Computed values

crystal & symmetry & theory & result \\
\hline
Cu3Ge3Si5As9 & Pmm2 & r²SCAN & unit cell volume 421.4 Å³; number of formula units Z 1 \\
HgIn$_{4}$Sb$_{4}$Se & R3m, #160 & GGA-PBEsol & unit cell volume (hexagonal axes, Z = 3) 1007 Å³; volume per atom 33.56 Å³ \\
CsSnH$_{3}$ & R3m, #160 & r²SCAN & unit cell volume (hexagonal axes, Z = 3) 343.9 Å³; volume per atom 22.93 Å³ \\
α-Sn & - & GFN1-xTB (tight binding) & unit cell volume 275.4 Å³; number of atoms in the cell 8 \\
Y$_{3}$NiAl$_{3}$Si$_{2}$ & P-62m, #189 & r²SCAN & unit cell volume (Z = 1) 169.4 Å³ \\
monoclinic Ag2IrCl8 & C2/m & r2SCAN+rVV10 & unit cell volume 574.6 Å³; number of atoms in the cell 22 \\
AlSn$_{3}$C$_{3}$N & Pm, #6 & HISS & unit cell volume (Z = 1) 114.7 Å³ \\
LaCu$_{2}$Pd$_{4}$O$_{8}$ & I4/mmm, #139 & r²SCAN & unit cell volume (Z = 2) 440.1 Å³ \\
NaAlH$_{4}$ & Cmcm, #63 & GGA-PBEsol & unit cell volume 306.6 Å³; number of atoms in the cell 24; volume per atom 12.78 Å³ \\
Sr$_{4}$O$_{2}$(SO$_{4}$)S & P1, #1 & r²SCAN & unit cell volume (Z = 6) 1267 Å³ \\
Al$_{2}$InGa$_{3}$Sb$_{6}$ & C2, #5 & SevenNet-0 (machine-learned potential) & unit cell volume 597.6 Å³; number of atoms in the cell 24 \\
Au$_{5}$Li & P4/mmm, #123 & r²SCAN & unit cell volume (Z = 1) 100.4 Å³ \\